- ScPt6Al (P4/mmm): r2SCAN meta-GGA bulk elastic modulus 232 GPa
- Zr₃TiC₂Se₂ (P3m1): r2SCAN meta-GGA bulk elastic modulus 161 GPa
- C₁₁H₁₀N₂O₂S₂ (P-1): r²SCAN+rVV10 bulk elastic modulus 14 GPa
- LaMgPt₄ (F-43m): r2SCAN meta-GGA bulk elastic modulus 163 GPa
- ScInAlN₃ (C2/c): PET-OMat-S (machine-learned potential) bulk elastic modulus 197 GPa
- Sc₂AlO (P6₃/mmc): r2SCAN meta-GGA bulk elastic modulus 115 GPa
- BaPd₃Hf₄O₁₂ (Im-3): r²SCAN+rVV10 bulk elastic modulus 221 GPa
- Ti₂In₃ (P4/m): GGA-PBEsol bulk elastic modulus 99 GPa
- SrMgAg₂Al (I-4m2): r2SCAN meta-GGA bulk elastic modulus 53 GPa
- Ti₄GaB₆ (P-6m2): r2SCAN meta-GGA bulk elastic modulus 209 GPa
- Ti₂TaSi₆ (C222): r2SCAN meta-GGA bulk elastic modulus 167 GPa
- CoCu₂Pd₆ (Immm): MACE-MPA-0 (machine-learned potential) bulk elastic modulus 152 GPa
- Y₆PtSb₂ (P-62m): r²SCAN+rVV10 bulk elastic modulus 70 GPa
- UO₂Br (Cmcm): r²SCAN+rVV10 bulk elastic modulus 51 GPa
- TiTaZn₄ (P4/mmm): GGA-PBEsol bulk elastic modulus 133 GPa
- BaCaW₂O₈ (I-4): r2SCAN meta-GGA bulk elastic modulus 71 GPa
- AgAsO₃ (R-3): r2SCAN meta-GGA bulk elastic modulus 128 GPa
- Sr₃CuRhO₆ (C2/c): r2SCAN meta-GGA bulk elastic modulus 109 GPa
- Ba₄PoTe₃ (Pm-3m): optPBE-vdW bulk elastic modulus 29 GPa
- Co₅Se₈ (F-43m): SevenNet-l3i5 (machine-learned potential) bulk elastic modulus 51 GPa
- ScZnIn₂ (Cmcm): PET-OMat-S (machine-learned potential) bulk elastic modulus 58 GPa
- Ir₄Bi₃SbP₄ (P1): PET-OMat-S (machine-learned potential) bulk elastic modulus 133 GPa
- MgBe₃P₂N₆ (P1): PET-OMAD-S (machine-learned potential) bulk elastic modulus 200 GPa
- Y₅BiTe₄ (I4/mmm): r²SCAN+rVV10 bulk elastic modulus 67 GPa